Calculated properties

Formula & Symmetry & Case & Functional & Cleaving energy [J m-2] \\
\hline
PtTeSe$_{4}$ & P-1 & 2D form, 1 layer & r2SCAN+D3(BJ) & 0.38 \\
NbMo$_{2}$Se$_{6}$ & Cm & 2D form, 2 layers & r2SCAN+D3(BJ) & 0.52 \\
TaPtS$_{2}$Se$_{2}$ & Cm & 2D form, 1 layer & BEEF-vdW & 0.24 \\
Zr4SnSe10 & C2/m & sheet, 1 layer & r2SCAN+D3(BJ) & 0.33 \\
CuAlTe$_{2}$ (copper aluminium ditelluride) & Pm & 2D form, 3 layers & r2SCAN+D3(BJ) & 0.35 \\
Al$_{2}$S$_{2}$Se & C2/m & 2D form, 1 layer & rVV10 & 0.37 \\
YInSe$_{3}$ & R3m & 2D form, 2 layers & r2SCAN+D3(BJ) & 0.51 \\
As$_{2}$O$_{3}$ (arsenious oxide) & P2$_{1}$ & 2D form, 2 layers & r2SCAN+D3(BJ)-ATM & 0.25 \\
Pt$_{3}$Sn$_{2}$SeS$_{9}$ & Cm & 2D form, 1 layer & MACE-MPA-0+D3(BJ) (machine-learned potential) & 0.50 \\
LaHCl$_{2}$ & R3m & 2D form, 3 layers & PET-OMAD-S+D3(BJ) (machine-learned potential) & 0.36 \\
ZnPS$_{3}$ & R-3 & 2D form, 4 layers & rVV10 & 0.36 \\
ordered WS$_{1.5}$Te$_{0.5}$ & C2/m & 2D form, 1 layer & LDA & 0.31 \\
AsSe2 & C2/m & sheet, 1 layer & MACE-MPA-0+D3(BJ) (machine-learned potential) & 0.34 \\
IrCo$_{3}$Te$_{8}$ & C2/m & 2D form, 2 layers & rVV10 & 0.77 \\
InSb$_{3}$STe$_{5}$ & Cm & 2D form, 1 layer & rVV10 & 0.43 \\
ScInSnF$_{6}$ & P3 & 2D form, 1 layer & rVV10 & 0.38 \\
ordered SnSe$_{1.5}$Te$_{0.5}$ & Pm & 2D form, 1 layer & HSE06+D3 & 0.22 \\
ZrSn2S2Se4 & Cm & sheet, 1 layer & PET-MAD-S 1.6+D3(BJ) (machine-learned potential) & 0.32 \\
HfTeSe$_{4}$ & C2/m & 2D form, 1 layer & rVV10 & 0.38 \\
CaOBr & C2/m & sheet, 3 layers & r2SCAN+D3(BJ) & 0.22 \\
GaBNP & C2/m & 2D form, 3 layers & rVV10 & 0.51 \\
ordered HfSe$_{1.2}$Te$_{0.8}$ & Cm & 2D form, 2 layers & rVV10 & 0.38 \\
CaSn$_{2}$O$_{3}$ & Pnma & 2D form, 1 layer & rVV10 & 0.41 \\
RhBr$_{3}$ (rhodium bromide) & C2/m & 2D form, 3 layers & HSE06+D3 & 0.18 \\
AgGaP$_{2}$S$_{6}$ & C2 & 2D form, 2 layers & rVV10 & 0.35 \\
SrTl2O2 & R-3m & sheet, 2 layers & r2SCAN+D4 & 0.29 \\
ScSe5 & Cmcm & sheet, 1 layer & rVV10 & 0.33 \\
NbSeTe & R3m & 2D form, 2 layers & r2SCAN+D3(BJ) & 0.50 \\
PdSnS$_{4}$ & P2/m & 2D form, 2 layers & r2SCAN+D3(BJ) & 0.38 \\
Bi$_{5}$SbS$_{2}$Te$_{7}$ & Cm & 2D form, 2 layers & r2SCAN+D3(BJ) & 0.31 \\
WTe2 & Pmn21 & sheet, 1 layer & rev-vdW-DF2 & 0.35 \\
SiTe (silicon monotelluride) & Cmc2$_{1}$ & 2D form, 2 layers & HSE06+D3 & 0.22 \\